{"compound": "CdAlBr4", "space_group": "P-1, triclinic", "method": "r2SCAN+rVV10", "me* (10° from [01−1]) [m₀]": 0.48, "electron effective mass at 12° from the normal to the bc plane [m₀]": 0.75, "me* (13° from [111]) [m₀]": 0.90}
{"compound": "K2ZnPo2", "space_group": "Ibam, orthorhombic", "method": "r2SCAN+rVV10", "effective electron mass in the c direction [m₀]": 0.16, "electron effective mass along the b axis [m₀]": 0.18, "effective mass of electrons along the crystallographic a axis [m₀]": 0.18}
{"compound": "C10H14O4Pd", "space_group": "P21/c, monoclinic", "method": "r2SCAN+rVV10", "electron effective mass along the b axis [m₀]": 16, "electron effective mass at 5° from the normal to the bc plane [m₀]": 23}
{"compound": "La4PtN2Te2", "space_group": "C2/m, monoclinic", "method": "r2SCAN+rVV10", "effective mass of electrons at an angle of 10° to the crystallographic c axis [m₀]": 0.66, "electron effective mass along the b axis [m₀]": 0.81, "electron effective mass at 10° from the normal to the bc plane [m₀]": 1.6}